Q: What does DFT (r2SCAN) give for AgPtTeO<sub>6</sub> [C2/c, No. 15]?
A: The rms displacement of Te along the a axis at 298 K is 0.059 Å, the rms displacement of Te along the b axis at 298 K is 0.058 Å, the Te c-axis RMS displacement at 298 K is 0.078 Å, the rms displacement of O along the a axis at 298 K is 0.083 Å, the rms displacement of O along the b axis at 298 K is 0.082 Å and the O c-axis RMS displacement at 298 K is 0.096 Å.

Q: What does r²SCAN+rVV10 give for CsKCa<sub>2</sub>Sb<sub>2</sub> [P4mm, No. 99]?
A: The Sb c-axis RMS displacement at 298 K is 0.136 Å and the square root of the mean-square displacement (MSD) of Sb along an axis normal to c at 298 K is 0.126 Å.

Q: What does DFT (r2SCAN) give for CaGaO(BO<sub>3</sub>) [Ccc2, No. 37]?
A: The rms displacement of Ca along the a axis at 298 K is 0.087 Å, the rms displacement of Ca along the b axis at 298 K is 0.089 Å, the Ca c-axis RMS displacement at 298 K is 0.094 Å, the rms displacement of Ga along the a axis at 298 K is 0.087 Å, the rms displacement of Ga along the b axis at 298 K is 0.091 Å and the Ga c-axis RMS displacement at 298 K is 0.070 Å.

Q: What does DFT (r2SCAN) give for CdAlIO<sub>6</sub> [P-31c, No. 163]?
A: The Cd c-axis RMS displacement at 298 K is 0.073 Å, the square root of the mean-square displacement (MSD) of Cd along an axis normal to c at 298 K is 0.082 Å, the Al c-axis RMS displacement at 298 K is 0.080 Å, the square root of the mean-square displacement (MSD) of Al along an axis normal to c at 298 K is 0.062 Å, the I c-axis RMS displacement at 298 K is 0.064 Å and the square root of the mean-square displacement (MSD) of I along an axis normal to c at 298 K is 0.053 Å.

Q: What does r²SCAN+rVV10 give for Mn2PS6 [P-31m]?
A: The Mn c-axis RMS displacement at 298 K is 0.104 Å, the square root of the mean-square displacement (MSD) of Mn along an axis normal to c at 298 K is 0.067 Å, the P c-axis RMS displacement at 298 K is 0.105 Å, the square root of the mean-square displacement (MSD) of P along an axis normal to c at 298 K is 0.074 Å, the S c-axis RMS displacement at 298 K is 0.102 Å and the square root of the mean-square displacement (MSD) of S along an axis normal to c at 298 K is 0.079 Å.

Task: estimate the DFT (r2SCAN) result for BaGa<sub>4</sub>O<sub>7</sub> [P6<sub>3</sub>/m, No. 176].
Answer: Ba c-axis RMS displacement at 298 K 0.073 Å, square root of the mean-square displacement (MSD) of Ba along an axis normal to c at 298 K 0.088 Å, Ga c-axis RMS displacement at 298 K 0.064 Å, square root of the mean-square displacement (MSD) of Ga along an axis normal to c at 298 K 0.062 Å, O c-axis RMS displacement at 298 K 0.078 Å and square root of the mean-square displacement (MSD) of O along an axis normal to c at 298 K 0.079 Å

Task: estimate the r²SCAN+rVV10 result for EuI<sub>2</sub> (europous iodide) [Pnma, No. 62].
Answer: rms displacement of Eu along the a axis at 298 K 0.139 Å, rms displacement of Eu along the b axis at 298 K 0.135 Å, Eu c-axis RMS displacement at 298 K 0.134 Å, rms displacement of I along the a axis at 298 K 0.133 Å, rms displacement of I along the b axis at 298 K 0.149 Å and I c-axis RMS displacement at 298 K 0.130 Å

Task: estimate the r²SCAN+rVV10 result for BaSr2CaSe4 [P2/m].
Answer: rms displacement of Ca along the a axis at 298 K 0.110 Å, rms displacement of Ca along the b axis at 298 K 0.110 Å, Ca c-axis RMS displacement at 298 K 0.105 Å, rms displacement of Se along the a axis at 298 K 0.100 Å, rms displacement of Se along the b axis at 298 K 0.099 Å and Se c-axis RMS displacement at 298 K 0.100 Å

Q: What does r²SCAN+rVV10 give for Rb<sub>3</sub>InS<sub>3</sub> [C2/m, No. 12]?
A: The rms displacement of Rb along the a axis at 298 K is 0.162 Å, the rms displacement of Rb along the b axis at 298 K is 0.196 Å, the Rb c-axis RMS displacement at 298 K is 0.163 Å, the rms displacement of In along the a axis at 298 K is 0.123 Å, the rms displacement of In along the b axis at 298 K is 0.140 Å and the In c-axis RMS displacement at 298 K is 0.135 Å.

Task: estimate the DFT (r2SCAN) result for Gd<sub>5</sub>Y<sub>3</sub>O<sub>12</sub> [I2<sub>1</sub>2<sub>1</sub>2<sub>1</sub>, No. 24].
Answer: rms displacement of O along the a axis at 298 K 0.077 Å, rms displacement of O along the b axis at 298 K 0.077 Å and O c-axis RMS displacement at 298 K 0.077 Å

Task: estimate the r²SCAN+rVV10 result for ZrSnS<sub>3</sub> [Pnma, No. 62].
Answer: rms displacement of S along the a axis at 298 K 0.114 Å, rms displacement of S along the b axis at 298 K 0.096 Å and S c-axis RMS displacement at 298 K 0.106 Å

Task: estimate the r²SCAN+rVV10 result for Ca3In2As4 [Pnnm].
Answer: rms displacement of As along the a axis at 298 K 0.107 Å, rms displacement of As along the b axis at 298 K 0.091 Å and As c-axis RMS displacement at 298 K 0.086 Å

Task: estimate the r²SCAN+rVV10 result for 3R-WSe2 [R3m].
Answer: W c-axis RMS displacement at 298 K 0.077 Å, square root of the mean-square displacement (MSD) of W along an axis normal to c at 298 K 0.062 Å, Se c-axis RMS displacement at 298 K 0.081 Å and square root of the mean-square displacement (MSD) of Se along an axis normal to c at 298 K 0.072 Å

Task: estimate the r²SCAN+rVV10 result for Zr2Se3S3 [Pm].
Answer: rms displacement of Zr along the a axis at 298 K 0.087 Å, rms displacement of Zr along the b axis at 298 K 0.069 Å, Zr c-axis RMS displacement at 298 K 0.090 Å, rms displacement of Se along the a axis at 298 K 0.091 Å, rms displacement of Se along the b axis at 298 K 0.089 Å and Se c-axis RMS displacement at 298 K 0.095 Å

Task: estimate the r²SCAN+U result for Sr2MnTiO6 [P4/mmm].
Answer: Sr c-axis RMS displacement at 298 K 0.075 Å, square root of the mean-square displacement (MSD) of Sr along an axis normal to c at 298 K 0.074 Å, Mn c-axis RMS displacement at 298 K 0.056 Å, square root of the mean-square displacement (MSD) of Mn along an axis normal to c at 298 K 0.048 Å, Ti c-axis RMS displacement at 298 K 0.053 Å and square root of the mean-square displacement (MSD) of Ti along an axis normal to c at 298 K 0.058 Å

Q: What does DFT (r2SCAN) give for Gd<sub>2</sub>MoO<sub>6</sub> [C2/c, No. 15]?
A: The rms displacement of Gd along the a axis at 298 K is 0.072 Å, the rms displacement of Gd along the b axis at 298 K is 0.071 Å, the Gd c-axis RMS displacement at 298 K is 0.069 Å, the rms displacement of Mo along the a axis at 298 K is 0.067 Å, the rms displacement of Mo along the b axis at 298 K is 0.071 Å and the Mo c-axis RMS displacement at 298 K is 0.067 Å.

Task: estimate the r²SCAN+U result for double perovskite Nd<sub>2</sub>CoMnO<sub>6</sub>.
Answer: rms displacement of Nd along the a axis at 298 K 0.069 Å, rms displacement of Nd along the b axis at 298 K 0.070 Å, Nd c-axis RMS displacement at 298 K 0.068 Å, rms displacement of Co along the a axis at 298 K 0.062 Å, rms displacement of Co along the b axis at 298 K 0.064 Å and Co c-axis RMS displacement at 298 K 0.064 Å

Task: estimate the r²SCAN+rVV10 result for HgZnSe<sub>2</sub> [I-42d, No. 122].
Answer: Hg c-axis RMS displacement at 298 K 0.183 Å, square root of the mean-square displacement (MSD) of Hg along an axis normal to c at 298 K 0.170 Å, Zn c-axis RMS displacement at 298 K 0.128 Å, square root of the mean-square displacement (MSD) of Zn along an axis normal to c at 298 K 0.129 Å, Se c-axis RMS displacement at 298 K 0.123 Å and square root of the mean-square displacement (MSD) of Se along an axis normal to c at 298 K 0.120 Å

Q: What does r²SCAN+U give for (VO)<sub>2</sub>P<sub>2</sub>O<sub>7</sub> (vanadyl diphosphate) [Pbcn, No. 60]?
A: The rms displacement of V along the a axis at 298 K is 0.060 Å, the rms displacement of V along the b axis at 298 K is 0.063 Å, the V c-axis RMS displacement at 298 K is 0.065 Å, the rms displacement of P along the a axis at 298 K is 0.063 Å, the rms displacement of P along the b axis at 298 K is 0.056 Å and the P c-axis RMS displacement at 298 K is 0.068 Å.

Task: estimate the r²SCAN+U result for Ca<sub>2</sub>MnTa<sub>2</sub>O<sub>8</sub> [C2/c, No. 15].
Answer: rms displacement of Ca along the a axis at 298 K 0.125 Å, rms displacement of Ca along the b axis at 298 K 0.084 Å, Ca c-axis RMS displacement at 298 K 0.090 Å, rms displacement of Mn along the a axis at 298 K 0.092 Å, rms displacement of Mn along the b axis at 298 K 0.102 Å and Mn c-axis RMS displacement at 298 K 0.082 Å

Task: estimate the DFT (r2SCAN) result for BaGe(BO3)2 [R-3].
Answer: Ba c-axis RMS displacement at 298 K 0.083 Å, square root of the mean-square displacement (MSD) of Ba along an axis normal to c at 298 K 0.092 Å, Ge c-axis RMS displacement at 298 K 0.079 Å, square root of the mean-square displacement (MSD) of Ge along an axis normal to c at 298 K 0.057 Å, B c-axis RMS displacement at 298 K 0.083 Å and square root of the mean-square displacement (MSD) of B along an axis normal to c at 298 K 0.067 Å

Q: What does DFT (r2SCAN) give for NaMnSb [P4/nmm, No. 129]?
A: The Na c-axis RMS displacement at 298 K is 0.142 Å, the square root of the mean-square displacement (MSD) of Na along an axis normal to c at 298 K is 0.152 Å, the Mn c-axis RMS displacement at 298 K is 0.111 Å, the square root of the mean-square displacement (MSD) of Mn along an axis normal to c at 298 K is 0.109 Å, the Sb c-axis RMS displacement at 298 K is 0.106 Å and the square root of the mean-square displacement (MSD) of Sb along an axis normal to c at 298 K is 0.104 Å.

Q: What does DFT (r2SCAN) give for Ba<sub>2</sub>CaCu<sub>2</sub>ZnO<sub>6</sub> [P4/mmm, No. 123]?
A: The Ba c-axis RMS displacement at 298 K is 0.082 Å, the square root of the mean-square displacement (MSD) of Ba along an axis normal to c at 298 K is 0.083 Å, the Ca c-axis RMS displacement at 298 K is 0.081 Å, the square root of the mean-square displacement (MSD) of Ca along an axis normal to c at 298 K is 0.077 Å, the Cu c-axis RMS displacement at 298 K is 0.088 Å and the square root of the mean-square displacement (MSD) of Cu along an axis normal to c at 298 K is 0.061 Å.

Q: What does DFT (r2SCAN) give for Ti<sub>2</sub>B<sub>3</sub> [Cmcm, No. 63]?
A: The rms displacement of Ti along the a axis at 298 K is 0.048 Å, the rms displacement of Ti along the b axis at 298 K is 0.047 Å, the Ti c-axis RMS displacement at 298 K is 0.048 Å, the rms displacement of B along the a axis at 298 K is 0.062 Å, the rms displacement of B along the b axis at 298 K is 0.057 Å and the B c-axis RMS displacement at 298 K is 0.054 Å.

Q: What does r²SCAN+rVV10 give for SrCaTe2 [P4/mmm]?
A: The Sr c-axis RMS displacement at 298 K is 0.105 Å, the square root of the mean-square displacement (MSD) of Sr along an axis normal to c at 298 K is 0.103 Å, the Ca c-axis RMS displacement at 298 K is 0.116 Å, the square root of the mean-square displacement (MSD) of Ca along an axis normal to c at 298 K is 0.118 Å, the Te c-axis RMS displacement at 298 K is 0.105 Å and the square root of the mean-square displacement (MSD) of Te along an axis normal to c at 298 K is 0.104 Å.

Task: estimate the r²SCAN+U result for CuNiO<sub>2</sub> [C2/m, No. 12].
Answer: rms displacement of O along the a axis at 298 K 0.083 Å, rms displacement of O along the b axis at 298 K 0.067 Å and O c-axis RMS displacement at 298 K 0.070 Å

Task: estimate the DFT (r2SCAN) result for MgCd<sub>2</sub>O<sub>3</sub> [Cmc2<sub>1</sub>, No. 36].
Answer: rms displacement of O along the a axis at 298 K 0.095 Å, rms displacement of O along the b axis at 298 K 0.097 Å and O c-axis RMS displacement at 298 K 0.113 Å

Task: estimate the DFT (r2SCAN) result for MgHgS<sub>2</sub> [I-42d, No. 122].
Answer: Mg c-axis RMS displacement at 298 K 0.119 Å, square root of the mean-square displacement (MSD) of Mg along an axis normal to c at 298 K 0.122 Å, Hg c-axis RMS displacement at 298 K 0.163 Å, square root of the mean-square displacement (MSD) of Hg along an axis normal to c at 298 K 0.163 Å, S c-axis RMS displacement at 298 K 0.118 Å and square root of the mean-square displacement (MSD) of S along an axis normal to c at 298 K 0.118 Å

Q: What does DFT (r2SCAN) give for CuGe2P3 [Cc]?
A: The rms displacement of Cu along the a axis at 298 K is 0.090 Å, the rms displacement of Cu along the b axis at 298 K is 0.091 Å, the Cu c-axis RMS displacement at 298 K is 0.091 Å, the rms displacement of Ge along the a axis at 298 K is 0.079 Å, the rms displacement of Ge along the b axis at 298 K is 0.079 Å and the Ge c-axis RMS displacement at 298 K is 0.080 Å.

Q: What does r²SCAN+U give for Nd<sub>2</sub>Co(SO<sub>4</sub>)<sub>2</sub>(TeO<sub>3</sub>)<sub>2</sub> [P-1, No. 2]?
A: The rms displacement of Nd along the a axis at 298 K is 0.090 Å, the rms displacement of Nd along the b axis at 298 K is 0.087 Å, the Nd c-axis RMS displacement at 298 K is 0.087 Å, the rms displacement of Co along the a axis at 298 K is 0.084 Å, the rms displacement of Co along the b axis at 298 K is 0.098 Å and the Co c-axis RMS displacement at 298 K is 0.086 Å.

Task: estimate the DFT (r2SCAN) result for Ca<sub>2</sub>Al<sub>2</sub>SiO<sub>7</sub> (dicalcium aluminosilicate) [P2<sub>1</sub>, No. 4].
Answer: rms displacement of Si along the a axis at 298 K 0.068 Å, rms displacement of Si along the b axis at 298 K 0.068 Å, Si c-axis RMS displacement at 298 K 0.070 Å, rms displacement of O along the a axis at 298 K 0.084 Å, rms displacement of O along the b axis at 298 K 0.099 Å and O c-axis RMS displacement at 298 K 0.099 Å

Task: estimate the r²SCAN+rVV10 result for SrSn<sub>2</sub>As<sub>2</sub> [R-3m, No. 166].
Answer: Sr c-axis RMS displacement at 298 K 0.109 Å, square root of the mean-square displacement (MSD) of Sr along an axis normal to c at 298 K 0.097 Å, Sn c-axis RMS displacement at 298 K 0.098 Å, square root of the mean-square displacement (MSD) of Sn along an axis normal to c at 298 K 0.104 Å, As c-axis RMS displacement at 298 K 0.099 Å and square root of the mean-square displacement (MSD) of As along an axis normal to c at 298 K 0.092 Å